Calculated properties

With r2SCAN with HSE06 band edges, we obtain for N on O's site in Mo2O4(P2O7) (space group Pnma) (site 4c at 0.41 0.25 0.86, in the growth that favours it most) a formation energy in the +1 charge state with the Fermi level at the valence band maximum of 4.00 eV, a formation energy in the 0 charge state with the Fermi level at the valence band maximum of 4.41 eV and a formation energy in the -1 charge state with the Fermi level at the valence band maximum of 6.62 eV. Calculations on F on the Te site in monoclinic InAgTeS (space group Cc) (at the defect's most favorable μ limit) with r2SCAN+rVV10 with HSE06 band edges yield a formation energy in the +1 charge state with the Fermi level at the valence band maximum of 0.66 eV and a formation energy in the -1 charge state with the Fermi level at the valence band maximum of 2.70 eV. Calculations on Si on the O site in ferroelectric orthorhombic zirconium(IV) oxide (4a site at x = 0.13, y = 0.43, z = 0.36, growth conditions giving the lowest defect formation energy) with r2SCAN with HSE06 band edges (remark: further charges may be stable) yield a formation energy in the -2 charge state with the Fermi level at the valence band maximum of 14.46 eV. Calculations on As on the Se site in rhombohedral SmNaSe2 (space group R-3m) (at the defect's most favorable μ limit) with r2SCAN+rVV10 with HSE06 band edges yield a formation energy in the +3 charge state with the Fermi level at the valence band maximum of 0.80 eV, a formation energy in the 0 charge state with the Fermi level at the valence band maximum of 1.18 eV and a formation energy in the -1 charge state with the Fermi level at the valence band maximum of 2.23 eV. Calculations on a vacant F site in orthorhombic HfRbF5 (space group Cmce) (16g (0.14, 0.21, 0.29), in the defect's most favourable growth limit) with r2SCAN with HSE06 band edges yield a formation energy in the +1 charge state with the Fermi level at the valence band maximum of -6.35 eV, a formation energy in the 0 charge state with the Fermi level at the valence band maximum of 0.52 eV and a formation energy in the -1 charge state with the Fermi level at the valence band maximum of 9.27 eV. Calculations on Sb on the Se site in trigonal AlSiSe3 (space group P-31m) (at the defect's most favorable μ limit) with r2SCAN+rVV10 with HSE06 band edges yield a formation energy in the +1 charge state with the Fermi level at the valence band maximum of 0.53 eV, a formation energy in the 0 charge state with the Fermi level at the valence band maximum of 1.65 eV and a formation energy in the -1 charge state with the Fermi level at the valence band maximum of 3.18 eV. With r2SCAN with HSE06 band edges, we obtain for a Zn antisite on the Be site in cubic BeZn3Se4 (space group P-43m) (at the defect's most favorable μ limit) a formation energy in the 0 charge state with the Fermi level at the valence band maximum of -0.10 eV. With r2SCAN+rVV10 with HSE06 band edges, we obtain for a Sn antisite on the Zr site in monoclinic SnZrF6 (space group P2/c) (at the defect's most favorable μ limit) (remark: further charges may be stable) a formation energy in the -1 charge state with the Fermi level at the valence band maximum of 3.94 eV and a formation energy in the -2 charge state with the Fermi level at the valence band maximum of 6.30 eV. With r2SCAN with HSE06 band edges, we obtain for interstitial N in orthorhombic beryllium silicon nitride (space group Pna21) (at the defect's most favorable μ limit) a formation energy in the -3 charge state with the Fermi level at the valence band maximum of 21.43 eV. Calculations on a S antisite on the Si site in HP2-silicon(IV) sulfide (space group P21/c) (Wyckoff 4e, fractional coordinates (0.2, 0.13, 0.66), defect formation energy minimized over allowed chemical potentials) with r2SCAN with HSE06 band edges yield a formation energy in the +2 charge state with the Fermi level at the valence band maximum of 0.13 eV, a formation energy in the +1 charge state with the Fermi level at the valence band maximum of 1.13 eV, a formation energy in the 0 charge state with the Fermi level at the valence band maximum of 2.28 eV, a formation energy in the -1 charge state with the Fermi level at the valence band maximum of 4.62 eV and a formation energy in the -2 charge state with the Fermi level at the valence band maximum of 7.31 eV. Calculations on Li on Zn's site in ZnGaAsS (space group R3m) (in the growth that favours it most) with r2SCAN with HSE06 band edges yield a formation energy in the 0 charge state with the Fermi level at the valence band maximum of 0.75 eV and a formation energy in the -1 charge state with the Fermi level at the valence band maximum of 0.79 eV. Calculations on a vacant Si site in chalcopyrite magnesium silicon diphosphide (space group I-42d) (at the defect's most favorable μ limit) with r2SCAN with HSE06 band edges yield a formation energy in the +3 charge state with the Fermi level at the valence band maximum of 1.25 eV, a formation energy in the +2 charge state with the Fermi level at the valence band maximum of 0.87 eV, a formation energy in the +1 charge state with the Fermi level at the valence band maximum of 1.68 eV, a formation energy in the 0 charge state with the Fermi level at the valence band maximum of 2.66 eV, a formation energy in the -1 charge state with the Fermi level at the valence band maximum of 4.84 eV and a formation energy in the -2 charge state with the Fermi level at the valence band maximum of 6.81 eV. Calculations on Al on Zn's site in Sr2ZnWO6 (space group P21/c) (in the growth that favours it most) with r2SCAN with HSE06 band edges (remark: further charges may be stable; The perfect crystal gains by a distortion that a defect or a carrier set off in another calculation, so it is probably unstable at 0 K, and these numbers are for the undistorted form) yield a formation energy in the +1 charge state with the Fermi level at the valence band maximum of -3.23 eV. With r2SCAN+rVV10 with HSE06 band edges, we obtain for Br on Se's site in Mg3Se2S (space group Cc) (site 4a at 0.38 0.08 0.13, in the growth that favours it most) a formation energy in the +1 charge state with the Fermi level at the valence band maximum of -2.27 eV, a formation energy in the 0 charge state with the Fermi level at the valence band maximum of 1.50 eV and a formation energy in the -1 charge state with the Fermi level at the valence band maximum of 5.66 eV. Calculations on P on O's site in LaZnPO (space group P4/nmm) (in the growth that favours it most) with r2SCAN with HSE06 band edges yield a formation energy in the +3 charge state with the Fermi level at the valence band maximum of 1.61 eV, a formation energy in the +2 charge state with the Fermi level at the valence band maximum of 2.50 eV, a formation energy in the +1 charge state with the Fermi level at the valence band maximum of 2.92 eV, a formation energy in the 0 charge state with the Fermi level at the valence band maximum of 4.21 eV and a formation energy in the -1 charge state with the Fermi level at the valence band maximum of 4.89 eV. With r2SCAN with HSE06 band edges, we obtain for La on the Hg site in cubic Rh2HgSe4 (space group Fd-3m) (at the defect's most favorable μ limit) (remark: further charges may be stable) a formation energy in the +1 charge state with the Fermi level at the valence band maximum of 1.37 eV and a formation energy in the 0 charge state with the Fermi level at the valence band maximum of 2.31 eV.